## Cu2Cd2O5 (space group P42/m)
r2SCAN results
cell volume (Z = 2): 210.8 Å³

## beta-Co
rSCAN results
cell volume (4 atoms): 43.35 Å³
volume per atom: 10.84 Å³

## Cd3Hg2Te5 (space group R3m)
PBE results
cell volume (hexagonal axes, 30 atoms): 1095 Å³

## ZrWSiN (space group R3m)
LDA results
cell volume (hexagonal axes): 164.7 Å³
number of formula units Z: 3
volume per atom: 13.72 Å³

## CoZn (space group P4/mmm)
r2SCAN results
cell volume (Z = 1): 24.10 Å³

## Cu2GaSc (space group P4/mmm)
rev-vdW-DF2 results
cell volume (4 atoms): 62.36 Å³

## ZnCdSi2Ge2O10 (space group C2)
r2SCAN results
cell volume: 341.6 Å³
number of formula units Z: 2

## C5Ti4W (space group R-3m)
r2SCAN results
cell volume (hexagonal axes, Z = 3): 304.8 Å³

## SrPt3Tl2 (space group P6/mmm)
PBEsol results
cell volume (Z = 1): 127.2 Å³

## tetragonal Cr2NiO4
r2SCAN+U results
cell volume (28 atoms): 289.2 Å³

## Cl9In5 (space group R-3c)
PBEsol results
cell volume (hexagonal axes, Z = 6): 2258 Å³

## O4PbS (space group Pmn2_1)
SevenNet-l3i5 (machine-learned potential) results
cell volume: 189.6 Å³
number of formula units Z: 2
volume per atom: 15.80 Å³

## GeO7W2 (space group P2_1)
r2SCAN+U+rVV10 results
cell volume (40 atoms): 434.4 Å³

## B2BiO6Sc (space group R-3)
HSE06 results
cell volume (hexagonal axes, 30 atoms): 342.0 Å³

## PbSiCTe (space group R3m)
rVV10 results
cell volume (hexagonal axes, Z = 3): 328.0 Å³

## N4NbTa2Ti (space group P2/m)
PBEsol results
cell volume: 81.73 Å³
number of formula units Z: 1

## GeO4Ti (space group I4_1/a)
r2SCAN results
cell volume: 227.3 Å³
number of formula units Z: 4
volume per atom: 9.470 Å³

## CuPd2Sn (space group P-6m2)
PBE results
cell volume (4 atoms): 74.76 Å³

## CaZrN2 (space group R-3m)
BEEF-vdW results
cell volume (hexagonal axes): 161.9 Å³
number of atoms in the cell: 12

## ordered NaBeAs0.5Sb0.5 (space group P-6m2)
PET-MAD-S 1.6 (machine-learned potential) results
cell volume: 125.6 Å³
number of atoms in the cell: 6

## Hf (space group P6/mmm)
PBEsol results
cell volume (3 atoms): 64.51 Å³

## Ga2MgN4Si (space group I-42m)
PBEsol results
cell volume (Z = 2): 175.5 Å³
volume per atom: 10.97 Å³

## Bi3La4Te (space group Fmmm)
PET-OMAD-S (machine-learned potential) results
cell volume: 1125 Å³
number of atoms in the cell: 32

## B3Cd5IO9 (space group Cm)
r2SCAN results
cell volume: 492.5 Å³
number of atoms in the cell: 36
volume per atom: 13.68 Å³